DFT results

- Ga3Fe7(1 1 0) slab (C2/m), 10.5 Å thin film: r²SCAN mean distance to the nearest neighbour 2.484 Å, distance between the film's outermost nuclei 9.630 Å, shortest distance between two atoms 2.424 Å
- ordered In0.4Al0.6P0.8Sb0.2(0 1 0) slab (Cm), 6.1 Å thin film: HSE mean distance to the nearest neighbour 2.415 Å, distance between the film's outermost nuclei 4.976 Å, shortest distance between two atoms 2.312 Å
- Cu7Au3(1 0 0) slab (C2/m), 13.3 Å thin film: r²SCAN mean distance to the nearest neighbour 2.594 Å, distance between the film's outermost nuclei 11.83 Å, shortest distance between two atoms 2.573 Å
- rhombohedral molybdenum(IV) sulfide, uniaxial [1-100] strain of +2%, laterally clamped: HSE06+D3 mean distance to the nearest neighbour 2.384 Å, shortest distance from Mo to its first shell of neighbours 2.384 Å, longest distance from Mo to its first shell of neighbours 2.398 Å
- Sc5AlN6 (Cmmm), (010) surface, 13.2 Å film: r²SCAN mean distance to the nearest neighbour 2.135 Å, distance between the film's outermost nuclei 11.03 Å, shortest distance between two atoms 2.014 Å
- L12-ordered PtFe3(3 1 1) slab, 6.6 Å thin film: r²SCAN mean distance to the nearest neighbour 2.512 Å, distance between the film's outermost nuclei 5.530 Å, shortest distance between two atoms 2.486 Å
- cubic CaSiO3 perovskite (Pm-3m), +4.5% biaxial strain in the (110) plane, other dimensions held: r²SCAN mean distance to the nearest neighbour 1.974 Å, shortest distance from O to its first shell of neighbours 1.826 Å, longest distance from O to its first shell of neighbours 1.866 Å
- ReSnS4 (Pmma), two-dimensional (2D) nanosheet, 2 layers thick: r2SCAN+rVV10 mean distance to the nearest neighbour 2.301 Å, height between the outermost atoms 17.46 Å, mean spacing of the layers 8.129 Å
- MnCaF6(0 1 0) slab (C2/m), 8.6 Å thin film: HSE mean distance to the nearest neighbour 1.849 Å, distance between the film's outermost nuclei 8.242 Å, shortest distance between two atoms 1.731 Å
- Mg2CoZn3 (R-3m), +2.4% shear strain between [11-20] and [1-100]: r²SCAN mean distance to the nearest neighbour 2.615 Å, shortest distance from Co to its first shell of neighbours 2.492 Å, longest distance from Co to its first shell of neighbours 2.509 Å
- PbMgZn2Se2Te2 (Cm), on the lattice of PbZn2CdSe2Te2: GGA-PBEsol mean distance to the nearest neighbour 2.572 Å, mean distance from the Mg site to its 3 nearest neighbours 2.628 Å
- Ba2CdAsBi(1 1 0) slab (Cmc21), 18.3 Å thin film: HSE mean distance to the nearest neighbour 2.959 Å, distance between the film's outermost nuclei 18.15 Å, shortest distance between two atoms 2.642 Å